Calculated properties

Er$_{3}$Si$_{3}$O$_{10}$F [P2$_{1}$/c] was studied in r2SCAN, where its cell volume (Z = 4) equals 819.4 Å³. wurtzite ZnO [P6$_{3}$mc] was studied in RPBE, where its cell volume (4 atoms) equals 51.46 Å³. Within PET-MAD-S 1.6 (machine-learned potential), In2AsSb [P3m1] is found to have a cell volume of 126.3 Å³, a number of formula units Z of 1 and a volume per atom of 31.57 Å³. Bi$_{2}$CuNaO$_{2}$S$_{2}$ [P$\bar{4}$m2] was studied in rev-vdW-DF2, where its cell volume (8 atoms) equals 137.5 Å³. Within BLYP, B2 PtSc [Pm$\bar{3}$m] is found to have a cell volume (Z = 1) of 37.56 Å³. Within HSE06, CuPt$_{3}$CaSr [R3m] is found to have a cell volume (hexagonal axes, Z = 3) of 340.7 Å³. Within r2SCAN, NdOCl [P4/nmm] is found to have a cell volume (Z = 2) of 111.7 Å³. Within r2SCAN, B2 AlCo is found to have a cell volume of 22.65 Å³, a number of formula units Z of 1 and a volume per atom of 11.33 Å³. Within WC, CaAgZn [C2/m] is found to have a cell volume of 253.6 Å³ and a number of atoms in the cell of 12. Within r2SCAN+D4, Sb2As2OSe2S3 [P21] is found to have a cell volume of 492.0 Å³, a number of formula units Z of 2 and a volume per atom of 24.60 Å³. Cu$_{5}$S$_{4}$ [I$\bar{4}$2m] was studied in r2SCAN, where its cell volume equals 294.3 Å³ and its number of formula units Z equals 2. In$_{3}$Ir$_{3}$Zr$_{2}$HfMg$_{3}$ [Imm2] was studied in HSE06, where its cell volume equals 425.7 Å³ and its number of atoms in the cell equals 24.